DFT results

| formula | space group | functional | formation energy relative to the convex hull [meV/atom] | energy of cohesion [eV per atom] | DOS(EF) [per eV per atom] | band-structure Sommerfeld coefficient γ_band [mJ/(mol K²)] | volumetric mass density [g/cm^3] |
|---|---|---|---|---|---|---|---|
| Ba2Ca6Sr | C2/m | r2SCAN | 18 | 2.03 | 0.79 | 16.65 | 2.24 |